First-principles data

Q: What does r2SCAN meta-GGA give for Ga8SbAs7 in F-43m?
A: The square of the largest thickness-shear coupling factor k is 1.0 %, the largest thin-film piezoelectric coefficient e31,f is 0.27 C/m² and the maximum energy harvesting figure of merit is 0.6 GPa.

Q: What does r2SCAN meta-GGA give for cubic Co4SnS8 (cobalt tin sulfide) in #216?
A: The square of the largest thickness-shear coupling factor k is 0.0 %, the largest thin-film piezoelectric coefficient e31,f is 0.05 C/m² and the maximum energy harvesting figure of merit is 0.02 GPa.